r2SCAN+U predicts that MgMn2(PO4)2 [P-1] has a shear modulus μ of 38 GPa and an E-modulus of 100 GPa.
r2SCAN gives La2CuZn3Ga4 [P-4m2] a shear modulus μ of 47.2 GPa, an E-modulus of 119 GPa, a Poisson's ratio (μ) of 0.26, a density ρ of 7.06 g/cc, a bulk modulus B of 82.6 GPa and a universal anisotropy index A^U of 0.27.
r2SCAN+U predicts that CaLaCr2O6 [Pmn21] has a shear modulus μ of 92.4 GPa, an E-modulus of 239 GPa, a Poisson's ratio (μ) of 0.29, a density ρ of 5.64 g/cc, a bulk modulus B of 191 GPa and a universal anisotropy index A^U of 0.07.
r2SCAN predicts that Fe3Al2Si4 [Cmcm] has a shear modulus μ of 125 GPa and an E-modulus of 308 GPa.